Crystal  Symmetry  Method  Result
rubidium palladium plutonium oxide Rb2PdPu3O12  C2/m  r²SCAN  nearest neighbours (Pu–O) 1.91 Å; nearest neighbours (Pd–O) 1.97 Å; nearest neighbours (Rb–O) 3.18 Å
intermetallic Cr2IrPt  Pmm2  r²SCAN  nearest neighbours (Cr–Ir) 2.67 Å; nearest neighbours (Cr–Pt) 2.67 Å
TaCoIrCu  F-43m  r²SCAN  nearest neighbours (Co–Cu) 2.61 Å; nearest neighbours (Ta–Co) 2.61 Å; nearest neighbours (Ta–Ir) 2.61 Å
C5H4O3N2  Cmc2_1  r2SCAN+rVV10  nearest neighbours (H–N) 1.03 Å; nearest neighbours (C–H) 1.09 Å; nearest neighbours (C–O) 1.22 Å; nearest neighbours (C–C) 1.38 Å
C16H14Br2N2O2  P2_1/c  r2SCAN+rVV10  nearest neighbours (H–N) 1.02 Å; nearest neighbours (C–H) 1.08 Å; nearest neighbours (C–O) 1.23 Å; nearest neighbours (C–C) 1.39 Å; nearest neighbours (C–Br) 1.90 Å
LaScCu2Sn2  P-3m1  r²SCAN  nearest neighbours (Cu–Sn) 2.62 Å; nearest neighbours (Sc–Cu) 2.86 Å; nearest neighbours (La–Sn) 3.32 Å
intermetallic BaSrAl  I4mm  r²SCAN  nearest neighbours (Sr–Al) 3.40 Å; nearest neighbours (Ba–Al) 3.57 Å
Ag5SeF2  Cm  r²SCAN  nearest neighbours (Ag–F) 2.34 Å; nearest neighbours (Ag–Se) 2.74 Å
strontium calcium nickel phosphide SrCaNi2P2  P-3m1  r²SCAN  nearest neighbours (Ni–P) 2.23 Å; nearest neighbours (Ca–P) 3.05 Å; nearest neighbours (Sr–Ni) 3.18 Å
intermetallic Y3Fe7Al2  R-3m  r²SCAN  nearest neighbours (Fe–Al) 2.54 Å; nearest neighbours (Fe–Fe) 2.54 Å; nearest neighbours (Y–Fe) 2.98 Å; nearest neighbours (Y–Al) 3.02 Å
potassium plutonium oxide K5PuO5  C2/c  r2SCAN+U  nearest neighbours (Pu–O) 2.07 Å; nearest neighbours (K–O) 2.60 Å
Y3HfAs4  Cmmm  r²SCAN  nearest neighbours (Hf–As) 2.77 Å; nearest neighbours (Y–As) 2.85 Å